{"formula": "orthorhombic AgTaWO6", "sg": "Ima2", "xc": "r2SCAN+rVV10", "magnetic moment per atom [μB per atom]": 0.00}
{"formula": "orthorhombic AgSbS2", "sg": "Pnma", "xc": "r2SCAN meta-GGA", "magnetic moment per atom [μB per atom]": 0.00}
{"formula": "orthorhombic Hg2BeTe3", "sg": "Imm2", "xc": "r2SCAN meta-GGA", "magnetic moment per atom [μB per atom]": 0.00}
{"formula": "hexagonal SmCo4Cu", "sg": "P-6m2", "xc": "r2SCAN meta-GGA", "remark": "4f moments left out", "magnetic moment per atom [μB per atom]": 0.98}
{"formula": "orthorhombic IrNO2F6", "sg": "Cmmm", "xc": "HSE06+D3", "magnetic moment per atom [μB per atom]": 0.20}
{"formula": "cubic NbVCrFe", "sg": "F-43m", "xc": "r2SCAN meta-GGA", "magnetic moment per atom [μB per atom]": 0.27}
{"formula": "tetragonal Mn2Ni2PdCu", "sg": "I4/mmm", "case": "I4/mmm configuration, 56% heteroatomic pairs", "xc": "r2SCAN meta-GGA", "magnetic moment per atom [μB per atom]": 1.58}
{"formula": "monoclinic FeAlO4", "sg": "P2_1/c", "xc": "r2SCAN meta-GGA", "remark": "not the ground state", "magnetic moment per atom [μB per atom]": 0.50}
{"formula": "orthorhombic Fe2CoPd5", "sg": "Pbam", "xc": "r2SCAN meta-GGA", "magnetic moment per atom [μB per atom]": 1.29}
{"formula": "tetragonal FeCo2", "sg": "P4/mmm", "xc": "r2SCAN meta-GGA", "magnetic moment per atom [μB per atom]": 2.21}
{"formula": "Ru2Ir9Co", "sg": "P4/mmm", "case": "-1.2% biaxial strain in the (001) plane", "xc": "MS1", "remark": "doubtful", "magnetic moment per atom [μB per atom]": 0.12}
{"formula": "TaO2", "sg": "Immm", "xc": "r2SCAN+rVV10", "magnetic moment per atom [μB per atom]": 0.00}